* Cu3SrO4 in P4/mmm, #123, Ar_i^{0}, supercell of 32 atoms: HSE12s total magnetic moment per cell 12 Bohr magnetons, largest atomic spin magnetic moment 0.812 Bohr magnetons
* Pt4Ti3Sb4 in I-42m, #121: DFT (r2SCAN) α_e 0.205, electron polaron stabilization energy 5.6 meV, electron polaron effective mass 0.92 m_e, dimensionless Fröhlich hole–phonon coupling constant 0.204, hole-polaron binding energy E_b 5.6 meV, averaged LO-phonon energy E_LO 27 meV
* normal spinel TiMg2O4 in Fd-3m, #227, Al_Mg: r2SCAN with HSE06 band edges (remark: further charges may be stable) 0–0 transition energy for hole capture starting from charge state 0 5.33 eV, relaxation energy E_rel (hole capture, initial charge 0) 0.37 eV, mean phonon energy ħω for hole capture at q = 0 85 meV, lower bound on the Huang–Rhys factor S for hole capture in charge state 0 4.4, classical hole capture barrier from the configuration coordinate diagram (initial charge 0) 16.42 eV, PL peak position for radiative hole capture by the 0 charge state 4.95 eV
* LiFeB2O5 in P-1: r2SCAN+U crystal density 3.24 g/cm^3, decomposition energy (negative if stable) 59 meV per atom
* Sr2OI2 in Ibam, #72, (100) in-plane biaxial strain of +1%: DFT (r2SCAN) lowest q = 0 optical phonon frequency ν_opt (minus sign if imaginary) 43.99 cm^-1, direction-averaged optical dielectric constant 3.650, n_∞ (orientational average) 1.911
* Y2PbI2 in R-3m, #166: r2SCAN+rVV10 unsigned quadrupole coupling constant (QCC) of I 52.2 MHz, highest I NQR frequency 15.7 MHz
* SnHgCuAgSe4 in I-4, #82: r2SCAN+rVV10 modulus of rigidity 16 GPa, elastic modulus 43 GPa
* Na3NdSc2Te6 in C2/m, Mg on Sc's site, in the growth that favours it most: r2SCAN+rVV10 with HSE06 band edges energy of defect formation with the Fermi level at the gap centre -0.09 eV
* YScN2 in R-3m: hybrid DFT (HSE06) electronic part of the relative permittivity (ε_el) 8.31, RI 2.88, optical birefringence 0.016, electronic zero-frequency reflectivity R(0) 0.235, electronic polarizability 8.80 Å³ per formula unit
* ScKP2Se7 in C2, #5: r2SCAN+rVV10 effective mass of electrons 0.56 m_e
* CuLaBaS3 in Pnma, #62, at T = 300 K: DFT (r2SCAN) lattice thermal conductivity along the a axis within a single 100 nm grain 1.3 W/mK, κ_L along b in a single 100 nm grain 1.8 W/mK, κ_L along c in a single 100 nm grain 1.2 W/mK
* LaSCl in P4/nmm: r2SCAN+rVV10 shifted to the HSE06 gap direct absorption onset at α = 1 μm⁻¹ 4.05 eV, calculated optical absorption onset relative to E_g 0.31 eV, direct absorption onset at α = 10 μm⁻¹ 4.14 eV, α at 589 nm (direct transitions only) 0.00 per μm, maximum theoretical PV efficiency for a 0.5-micrometer-thick absorber (direct absorption only) 0.0 %
* Na3InBi2 in P21/c: r2SCAN+rVV10 density of states at the Fermi energy 0.003 per eV per atom
* K12TaO6 in R-3: DFT (r2SCAN) ΔR between polarizations at 633 nm 5 points, ⟨ε_2^inter⟩ (λ = 800–2500 nm) 6.3, average C_abs/V of a small sphere in water (λ = 700–1350 nm) 37.5 μm² per μm³, average C_abs/V of a small sphere in water (λ = 400–700 nm) 13.4 μm² per μm³
* FeCo2Pt4Ni in P2/m, +1% biaxial strain in the (100) plane, other dimensions held: DFT (PBEsol) calculated band gap 0.00 eV
* Ga2InSr6Si3 in C2, #5: MACE-MPA-0 (machine-learned potential) bulk modulus 35 GPa
* Ga24MoB7N32 in P1: DFT (r2SCAN) (remark: the magnetic order is undecided) total magnetic moment per atom 0.05 Bohr magnetons per atom
* Tb4Si2O7S3 in I41/amd, #141: hybrid DFT (HSE06) (remark: 4f levels left out) calculated band gap 3.61 eV
* Ir2NiPt2 in R-3m: DFT (r2SCAN) lowest q = 0 optical phonon frequency ν_opt (minus sign if imaginary) 60.49 cm^-1
* TaLiO3 in Pnma, #62, Mg_Li: r2SCAN with HSE06 band edges (remark: further charges may be stable) (+1/0) donor level above the valence band 4.23 eV, (+1/0) donor level below the conduction band 0.01 eV
* Ga3IrLa2 in Fmmm, #69: DFT (r2SCAN) density of states at the Fermi energy 0.66 per eV per atom
* CoCu3F8 in P1, #1: r2SCAN+U volume 13.3 Å^3/atom
* Er2CoGe2 in C2/m: DFT (r2SCAN) single-crystal elastic constant C44 67.3 GPa, single-crystal elastic constant C55 60.5 GPa, single-crystal elastic constant C66 63.6 GPa, single-crystal elastic constant C15 -6.5 GPa, single-crystal elastic constant C25 10.9 GPa, single-crystal elastic constant C35 5.1 GPa
* Ga4Ag2Sc3 in C2/m, #12: DFT (r2SCAN) modulus of rigidity 53.0 GPa, elastic modulus 133 GPa, Poisson ratio 0.26, crystal density 6.38 g/cm^3, inverse volume compressibility 88.9 GPa, elastic anisotropy index Aᵁ 0.19